DFT results

[DFT-r2SCAN] Y2ZnCo3 (space group R-3m) (remark: doubtful: it relaxed to a cell whose proportions differ from the given one's by over 8%): cell volume V (hexagonal axes, Z = 3) = 297.1 Å³
[DFT-HSE06] BiB3O6 (space group C2): cell volume V (40 atoms) = 634.0 Å³
[DFT-PBEsol] TaW3 (space group Fm-3m): cell volume V = 257.4 Å³, number of formula units Z = 4
[MACE-MPA-0 (machine-learned potential)] Li2TlSbO4 (space group I-42m): cell volume V (16 atoms) = 242.0 Å³, volume per atom = 15.13 Å³
[DFT-PBEsol] TiWO5 (space group Pm): cell volume V = 90.37 Å³, number of atoms in the cell = 7
[r2SCAN+U] BaV4O10 (space group P-1): cell volume V (Z = 2) = 403.8 Å³
[SCAN+rVV10] TiMoSe4 (space group Cmm2): cell volume V = 257.4 Å³, number of atoms in the cell = 12
[r2SCANh] BeCu2SiSe4 (space group I-42m): cell volume V = 314.6 Å³, number of formula units Z = 2
[r2SCANh] AgBS2 (space group I-42d): cell volume V (Z = 4) = 256.9 Å³
[SevenNet-0 (machine-learned potential)] Ca2TiNbO6 (space group Pmm2): cell volume V (10 atoms) = 127.6 Å³
[DFT-PBEsol] PbSnO3 (space group P4mm): cell volume V = 68.91 Å³, number of formula units Z = 1
[DFT-r2SCAN] Na16Ba6N (space group Im-3m): cell volume V = 1928 Å³, number of formula units Z = 2
[r2SCAN+rVV10] gamma-Si3N4 (space group Fd-3m): cell volume V = 460.9 Å³, number of formula units Z = 8
[DFT-HSE06] FeSi-type OsSi (space group P213): cell volume V = 106.9 Å³, number of atoms in the cell = 8
[DFT-r2SCAN] beta′-TaRu: cell volume V (Z = 1) = 31.44 Å³
[DFT-HSE06] Nb2Mo5W (space group I4/mmm): cell volume V (16 atoms) = 255.3 Å³, volume per atom = 15.95 Å³
[SG4] CsHTe (space group P21/m): cell volume V (Z = 2) = 231.3 Å³
[PET-OMAD-S (machine-learned potential)] AgAuGa2Se4 (space group I-4): cell volume V (16 atoms) = 387.9 Å³
[DFT-HSE06] CaInF6 (space group Fm-3m): cell volume V = 647.0 Å³, number of formula units Z = 4
[SevenNet-l3i5 (machine-learned potential)] La2CuZnSi2 (space group Amm2): cell volume V = 265.9 Å³, number of atoms in the cell = 12
[DFT-r2SCAN] Ca2O3(BrO3)3 (space group P1): cell volume V = 247.7 Å³, number of atoms in the cell = 17
[PBE+U] CsCrGeO4 (space group Pna21): cell volume V (28 atoms) = 524.7 Å³
[r2SCAN+rVV10] K2PdTe2 (space group Immm): cell volume V = 339.7 Å³, number of formula units Z = 2
[r2SCAN+U] ZrTiO3 (space group Pca21): cell volume V (80 atoms) = 948.0 Å³